Simulation summary

- SrCaGe(100) [Pnma] on top of CaI₂(0001) [P-3m1]: r2SCAN+rVV10 interface separation energy 0.208 J m-2, closest atomic contact across the interface 3.29 Å, interface dipole barrier -0.452 eV
- CaCr₄C₄ (I4/m): DFT-r2SCAN Ca-3d N(EF) per eV per Ca atom 0.12, Cr-3d N(EF) per eV per Cr atom 0.69, C-2p N(EF) per eV per C atom 0.043
- Sb₂Se₂S (R3m): r2SCAN+rVV10 G-modulus 21.5 GPa, Young's modulus of elasticity 53.8 GPa, transverse contraction ratio 0.25, ρ_calc 5.49 g/cc, bulk modulus B 32.3 GPa, AU 1.4
- Ga3AlP4 (I-42m), at 600 K: DFT-r2SCAN a-axis phonon thermal conductivity κph 24 W/(m·K), b-axis lattice thermal conductivity 24 W/(m·K), LTC along the c-axis 24 W/(m·K)
- Ta₂Nb₂CN (P3m1): PET-MAD-S 1.6 (machine-learned potential) lowest q = 0 optical phonon frequency ν_opt (minus sign if imaginary) 46.47 cm⁻¹
- amorphous Ti45Ta38Ba17 oxide: r2SCAN+rVV10 (remark: a learned potential made the glass; this method failed its lab check; its conductivities tend to be low) κAF at 100 K 0.351 W/(m·K), κAF at 150 K 0.482 W/(m·K), κAF at 200 K 0.579 W/(m·K), κAF at 250 K 0.650 W/(m·K), κAF at 400 K 0.768 W/(m·K), κAF at 500 K 0.806 W/(m·K)
- BaRh₂GeAs (I4mm): MACE-MPA-0 (machine-learned potential) formation energy from the elements -0.82 eV/atom
- SrNiIrSn₂ (I-4m2): DFT-r2SCAN total magnetic moment per atom 0.00 μB/atom
- Ca₃Ga₅ (P2₁/m), Si_Ga center (site 1 of 3), 1 in 20: WC DOS within ~0.4 eV of EF 0.322 states/eV per atom
- LiTlFe2Cl8 (C2/m): r2SCAN+U+rVV10 cell volume per atom 26.6 Å3/atom
- La₄AsSe₂S (P2/m): r2SCAN+rVV10 G-modulus 41.5 GPa, Young's modulus of elasticity 106 GPa, transverse contraction ratio 0.27, ρ_calc 6.14 g/cc, bulk modulus B 76.7 GPa, AU 1.9
- CuRhS₂ (R-3m): DFT-r2SCAN energy above the ground-state hull 47 meV atom⁻¹, E_coh 4.27 eV/atom, ρ_calc 5.27 g/cc
- Tm₃PbC (Pm-3m): DFT-r2SCAN average Tm vibrational frequency ωav 105 cm⁻¹, average Pb vibrational frequency ωav 77 cm⁻¹, average C vibrational frequency ωav 461 cm⁻¹
- La₂FeCo (R3m): r2SCAN+rVV10 magnetization 0.38 T, spin polarization at the Fermi level 42 %
- (001)-oriented tetragonal Ba₂CoSi₂O₇ surface, terminated by 2 Ba over 2 O, from the bulk band edges: r2SCAN+U surface ionization potential 2.09 eV
- RbMgRuBr6 (P312): r2SCAN+rVV10 mh* (ab plane) 7.3 m_0, effective mass of holes in the c direction 9.2 m_0
- Cs₂SrPb(CO₃)TeF₂ (P-6m2): DFT-r2SCAN G-modulus 16.6 GPa, Young's modulus of elasticity 43.5 GPa
- Ba₂LaRuO₆ (C2/m): DFT-r2SCAN main component Vzz of the EFG tensor at Ba -3.27 ×10²¹ V/m², EFG asymmetry (Ba) 0.86, magnitude of e²qQ/h at the Ba site 18.7 MHz, frequency of the uppermost Ba NQR line 10.4 MHz, main component Vzz of the EFG tensor at La -2.55 ×10²¹ V/m², EFG asymmetry (La) 0.90
- BaCuCrF₇ (Cc): r2SCAN+U shifted to the HSE06 gap n at 589 nm along the indicatrix axis 17° from the crystallographic c axis 1.55, b-axis refractive index at 589 nm 1.55, n(589 nm) at 12° from the a axis 1.57
- K₃MnU₂Se₆ (C2/m): r2SCAN+rVV10 occupied U 5f band center relative to the valence band maximum -0.66 eV, Se 4p PDOS per atom integrated over occupied states 4.8, occupied Se 4p band center relative to the valence band maximum -3.02 eV
- Ca₂ScIO₆ (R3): SevenNet-0 (machine-learned potential) GH 25.53 GPa, Hill-averaged Young's modulus 67.48 GPa, elastic modulus C11 116.0 GPa, elastic modulus C12 72.23 GPa, elastic modulus C13 34.68 GPa, elastic modulus C33 78.39 GPa
- (001)-oriented MgNi₃O₄ surface (I4/mmm): r2SCAN+U specific surface energy 1.13 J m-2
- V4N3 (I4/mmm): DFT-PBEsol (remark: without LO-TO splitting) top zone-centre optical mode 715 cm⁻¹
- Ge5Se6 (C2/m), (131) surface, ending in Ge2Se3 (out of Ge5Se6) over Ge5Se6: DFT-r2SCAN E_vac − EF 4.64 eV
- 6H-PbI₂: DFT-HSE06 computed direct band gap 2.94 eV, computed band-gap energy (incl. SOC) 2.05 eV, computed direct band gap with SOC 2.05 eV; vs experiment: PbI2 (P-3m1): band gap 2.32 eV (298 K, direct), band gap 2.3 eV
- Bi₂CoAlO₆ (R3): DFT-HSE06 computed energy gap 3.12 eV
- Na4PdPtH4 (Cmmm): DFT-PBEsol lowest q = 0 optical phonon frequency ν_opt (minus sign if imaginary) 32.51 cm⁻¹
- ScZnAl₂ (Cmcm): DFT-r2SCAN unscreened Drude plasma frequency ħω_p 4.82 eV, lowest plasmon energy ħω_pl 14.90 eV, Q_LSP (−ε′/ε″) at 633 nm 0.07, opaque-surface solar absorptance α_sol 39 %, luminous transmittance of a 10 nm thick film 19 %, spectral width of the hyperbolic regime 0.00 eV
- Cu2SiS3 (Cmc21): r2SCAN's bands fitted to HSE06's (with spin-orbit coupling) HSE06 band gap of the underlying bands, including spin–orbit coupling 2.38 eV
- Ga2S3 (Imm2), Sn on Ga's site, in the growth that favours it most: r2SCAN with HSE06 band edges formation energy (EF = Eg/2) 1.27 eV
- Mg₂(BO₃)F (Pnma): DFT-HSE06 computed direct band gap 6.63 eV
- CdRh₂O₄ (Fd-3m), at 300 K: DFT-r2SCAN lattice thermal conductivity (kL) 25 W/(m·K), κL (isotopically pure) 26 W/(m·K), lattice thermal conductivity at a grain size of 100 nm 12 W/(m·K), phonon thermal diffusivity 9.9 mm²/s, volumetric heat capacity at constant volume 2.56 MJ/(m³ K), heat-capacity-weighted phonon–phonon linewidth in per cent of frequency 0.50